Calculated properties

formula, symmetry, theory, "intrinsic coherence length ξ0 (r²SCAN, SOC-corrected where applicable) [nm]", "λep⟨(ħω)²⟩ in r²SCAN, including any correction for spin–orbit coupling [meV²]", "ω_log (r2SCAN, with any SOC correction) [meV]"
La3ThSi8, P6/mmm, "Eliashberg theory (on r2SCAN's linear response, with PBEsol's spin-orbit correction)", 27, 655, 17.0